Computed values

Pnma TiSi (001) on top of Pnma MoO3 (100); r2SCAN+rVV10 (remark: this method failed a lab check: work of separation); work of separation: 1.46 J/m^2
Tb5BiTe5 (010) surface (C2/m, no. 12); r2SCAN+rVV10; WF: 3.40 eV
Sr2PtZn3Sn4 (P-4m2); r2SCAN; unscreened Drude ħω_p: 4.91 eV; lowest bare plasma energy over all polarisations: 3.21 eV; first (lowest) plasmon energy: 12.16 eV; fraction of incident sunlight absorbed by an opaque specimen: 37 %; visible transmittance T_vis at a film thickness of 10 nm: 24 %; hyperbolic window width: 0.00 eV
Rb2HfTeS2 (Cmcm, no. 63); r2SCAN+rVV10 shifted to the HSE06 gap; refractive index in the long-wavelength limit: 2.22; high-frequency dielectric constant: 4.91; index of refraction at 589 nm: 2.40; Δn (long-wavelength limit): 0.152; 589 nm birefringence: 0.244; threshold energy for direct absorption of 1 per micrometer: 2.69 eV